DFT results

r²SCAN with HSE06 band edges run on 6H-rubidium magnesium trifluoride, sulfur-for-fluorine substitution, 12k position, fractional coordinates 0.17, 0.33, 0.58 (remark: further charges may be stable) finished: Ec − ε(2+/3+) = 8.35 eV, ε(+/2+) − Ev = 1.83 eV, Ec − ε(+/2+) = 7.47 eV, ε(0/+) − Ev = 2.84 eV, Ec − ε(0/+) = 6.45 eV
r²SCAN+rVV10 with HSE06 band edges run on orthorhombic GeHg2O4 (Fddd, No. 70), fluorine-for-oxygen substitution finished: Ec − ε(0/+) = 0.04 eV
r²SCAN+rVV10 with HSE06 band edges run on HgCd3Te4 (P-4m2), La on Hg's site finished: Ec − ε(0/+) = 0.01 eV
r²SCAN with HSE06 band edges run on trigonal BaNbO6Sb (P-31c, No. 163), silicon-for-antimony substitution (remark: further charges may be stable) finished: Ec − ε(0/+) = 3.15 eV, ε(−/0) − Ev = 1.46 eV, Ec − ε(−/0) = 2.75 eV